First-principles data

HSE06 hybrid DFT run on columbite-type Nb2CaO6 finished: conventional cell volume = 453.6 Å³, number of formula units Z = 4, volume per atom = 12.60 Å³
r2SCAN meta-GGA run on AgPSe2 (space group R-3m) finished: cell volume (hexagonal axes, 12 atoms) = 241.7 Å³, volume per atom = 20.14 Å³
PET-OMAD-S (machine-learned potential) run on B1 CsI finished: conventional cell volume = 444.4 Å³, number of formula units Z = 4
DFT (PBEsol) run on BeZn3S4 (space group P-43m) finished: volume of the conventional unit cell (8 atoms) = 142.5 Å³
HSE06 hybrid DFT run on pyrochlore Zr2La2O7 finished: unit cell volume (88 atoms) = 1254 Å³
r2SCAN+rVV10 run on MgScHfFe (space group P4mm) finished: unit-cell volume = 76.33 Å³, number of atoms in the cell = 4
r2SCAN+rVV10 run on monoclinic OsK2CsBr8 (space group P2/m) finished: cell volume = 377.4 Å³, number of formula units Z = 1, volume per atom = 31.45 Å³
r2SCAN meta-GGA run on rhombohedral ZnK4P2 (space group R-3m) finished: unit-cell volume (hexagonal axes) = 716.8 Å³, number of atoms in the cell = 21
revTPSS run on cubic YGe64 (space group P-43m) finished: cell volume V = 1575 Å³, number of formula units Z = 1
r2SCAN meta-GGA run on orthorhombic Zn3Pt3Pd2 (space group Immm) finished: volume of the conventional unit cell = 231.0 Å³, number of atoms in the cell = 16, volume per atom = 14.44 Å³
DFT (PBE) run on Zr2TiO6 (space group P-3m1) finished: volume of the conventional unit cell = 95.36 Å³, number of formula units Z = 1, volume per atom = 10.60 Å³
r2SCAN+rVV10 run on rhombohedral ThCaP2 (space group R-3m) finished: unit cell volume (hexagonal axes, Z = 3) = 305.4 Å³, volume per atom = 25.45 Å³
r2SCAN meta-GGA run on rhombohedral HfTi2C2Bi2 (space group R-3m) finished: unit cell volume (hexagonal axes) = 382.8 Å³, number of atoms in the cell = 21
r2SCAN meta-GGA run on rhombohedral Cr2Mn2MgSe6 (space group R-3) finished: unit-cell volume (hexagonal axes) = 673.5 Å³, number of atoms in the cell = 33
r2SCAN+rVV10 run on cubic KCl3 (space group Pa-3) finished: unit cell volume = 449.3 Å³, number of atoms in the cell = 16, volume per atom = 28.08 Å³
MACE-MPA-0 (machine-learned potential) run on hexagonal InCu2Ba (space group P63/mmc) finished: unit cell volume (8 atoms) = 206.2 Å³, volume per atom = 25.78 Å³